DFT results

r2SCAN predicts that ZrAgZn in C2/m has an interband ε2 (3 eV) of 12 and an interband ε2 (5 eV) of 7.2.
r2SCAN+rVV10 predicts that Sr<sub>4</sub>AuSb<sub>2</sub> in R-3m has an interband ε2 (3 eV) of 18 and an interband ε2 (5 eV) of 4.5.
r2SCAN predicts that Ba<sub>2</sub>RhAu in Amm2 has an interband ε2 (0.5 eV) of 32, an interband ε2 (0.75 eV) of 31, an interband ε2 (1 eV) of 26, an interband ε2 (1.25 eV) of 21, an interband ε2 (1.5 eV) of 21 and an interband ε2 (2 eV) of 15.
r2SCAN gives CuIn in C2/m an interband ε2 (3 eV) of 10 and an interband ε2 (5 eV) of 4.8.
r2SCAN predicts that La5NiGe2 in Pbam has an interband ε2 (3 eV) of 14 and an interband ε2 (5 eV) of 7.5.
r2SCAN gives Ca<sub>2</sub>Mg<sub>2</sub>Cu in Ibam an interband ε2 (3 eV) of 2.7 and an interband ε2 (5 eV) of 2.5.
r2SCAN predicts that BaCa<sub>4</sub>Ag<sub>5</sub> in P4/mmm has an interband ε2 (0.5 eV) of 53, an interband ε2 (0.75 eV) of 16, an interband ε2 (1 eV) of 7.9, an interband ε2 (1.25 eV) of 5.5, an interband ε2 (1.5 eV) of 6.9 and an interband ε2 (2 eV) of 10.
r2SCAN predicts that La2Ir in Pnma has an interband ε2 (3 eV) of 16 and an interband ε2 (5 eV) of 9.0.
r2SCAN predicts that Y<sub>2</sub>Pd<sub>4</sub>ZnSn<sub>3</sub> in P-4m2 has an interband ε2 (3 eV) of 7.7 and an interband ε2 (5 eV) of 6.2.